Computed values

When RhCuAl2 (P4/mmm) is calculated with PBEsol+DMFT, the Sommerfeld coefficient is 2.856 mJ/(mol K²).

When Sc3CS2 (C2/m) is calculated with r2SCAN, the energy above the hull (EAH) is 0.0 meV atom⁻¹, the cohesive energy is 6.04 eV per atom, the total density of states (TDOS) at E$_F$ is 0.31 per eV per atom, the γ$_{band}$ is 4.32 mJ/(mol K²) and the ρ$_{calc}$ is 3.64 g/cm^3.

When the zinc palladium fluoride Zn$_2$PdF$_6$ (P$\bar{3}$1m) is calculated with r2SCAN, the Cv (T = 50 K) is 36.9 J/(mol K), the Cv (T = 100 K) is 97.2 J/(mol K), the Cv (T = 200 K) is 168.3 J/(mol K), the Cv (T = 298 K) is 195.3 J/(mol K), the Cv (T = 600 K) is 216.0 J/(mol K) and the Cv (T = 1000 K) is 221.4 J/(mol K).

When La$_2$Si$_3$O$_9$ (P6$_3$/m) is calculated with r2SCAN, harmonic, the high-to-low edge ratio of the lowest-lying vibrational band gap at the r2SCAN level (1 if no gap opens) is 1.03, the phonon zero-point energy computed with the r2SCAN functional is 84.7 meV atom⁻¹ and the vibrational entropy S$_{vib}$ at 298 K (r2SCAN) is 253 J/(mol K).